Task: estimate the PBEsol result for 211 MAX phase Zr₂AlC.
Answer: unit cell volume 136.2 Å³ and number of atoms in the cell 8

Q: What does PBEsol give for wurtzite gallium phosphide (space group P6₃mc)?
A: The unit cell volume is 80.32 Å³ and the number of formula units Z is 2.